Computed values

When rock-salt manganese monoxide (double counting: following, kelvin: 600) is calculated with PBEsol+DMFT at 600 K, paramagnetic, the theoretical energy gap of the paramagnetic state from dynamical mean-field theory is 3.0 eV, the maximum persistent local moment μ_loc (one Cartesian component, paramagnetic DMFT) is 4.8 μB and the largest equal-time local moment along one axis in DMFT is 4.85 μB. Experiment gives MnO (Fm-3m) a band gap of 3.6 eV (298 K). When Sr2FeO4 (I4/mmm) (double counting: following, kelvin: 600) is calculated with PBEsol+DMFT at 600 K, paramagnetic, the theoretical energy gap of the paramagnetic state from dynamical mean-field theory is 0.0 eV, the maximum persistent local moment μ_loc (one Cartesian component, paramagnetic DMFT) is 3.8 μB and the largest equal-time local moment along one axis in DMFT is 3.91 μB. We ran PBEsol+DMFT at 600 K, paramagnetic on Mn2GeO4 (Cmcm) (double counting: following, kelvin: 600) and found that its theoretical energy gap of the paramagnetic state from dynamical mean-field theory is 3.1 eV, its maximum persistent local moment μ_loc (one Cartesian component, paramagnetic DMFT) is 4.9 μB and its largest equal-time local moment along one axis in DMFT is 4.87 μB. We ran PBEsol+DMFT at 600 K, paramagnetic on MnS2O7 (C2, No. 5) (double counting: following, kelvin: 600) and found that its theoretical energy gap of the paramagnetic state from dynamical mean-field theory is 5.6 eV, its maximum persistent local moment μ_loc (one Cartesian component, paramagnetic DMFT) is 4.9 μB and its largest equal-time local moment along one axis in DMFT is 4.88 μB.